Calculated properties

Within DFT (PBEsol), In$_2$Cu$_2$B (Immm) is found to have a lowest optical-branch frequency at the BZ center (negative for an imaginary mode) of 91.63 1/cm.
SnSi$_4$Ge$_2$C (Cm) (-4.5% biaxial strain in the (001) plane, other dimensions held) was studied in GFN1-xTB (tight binding), where its lowest optical-branch frequency at the BZ center (negative for an imaginary mode) equals -49.69 1/cm.
Within hybrid DFT (HSE06), B19 IrMo (Pmma) (-2% biaxial strain in the (001) plane) is found to have a lowest optical-branch frequency at the BZ center (negative for an imaginary mode) of 95.22 1/cm.
Within DFT (r2SCAN), LaPdAg2 (R3m) is found to have a lowest optical-branch frequency at the BZ center (negative for an imaginary mode) of 52.39 1/cm.